We ran r²SCAN on Ag₄BrF₃ [Cmmm] and found that its states at the Fermi level is 0.017 per eV per atom.
When Hf₃Ni₂Ge₃ [Cmcm] is calculated with r²SCAN, the states at the Fermi level is 0.44 per eV per atom.
When La₄HfAs₅ [I4] is calculated with r2SCAN+rVV10, the states at the Fermi level is 0.23 per eV per atom.
When SrCa₆Mg₆ [Immm] is calculated with r²SCAN, the states at the Fermi level is 0.80 per eV per atom.
We ran r2SCAN+U on CoPtAsO₆ [P3̄1c] and found that its states at the Fermi level is 0.35 per eV per atom.
We ran r²SCAN on Sr₈Al [I4/mmm] and found that its states at the Fermi level is 0.80 per eV per atom.
When PtCuAg [I4mm] is calculated with r²SCAN, the states at the Fermi level is 0.35 per eV per atom.
When Ni₉CuZn₂ [P4/mmm] is calculated with r²SCAN, the states at the Fermi level is 0.69 per eV per atom.
We ran r²SCAN on Zr₃Cu₄Al₂ [C2/m] and found that its states at the Fermi level is 0.70 per eV per atom.
We ran r²SCAN on Ti2NbAu [P4/mmm] and found that its states at the Fermi level is 1.00 per eV per atom.
We ran r²SCAN on Fe₃Ir [P2/m] and found that its states at the Fermi level is 0.36 per eV per atom.
When ZrMn2BC [Cmcm] is calculated with r²SCAN, the states at the Fermi level is 0.42 per eV per atom.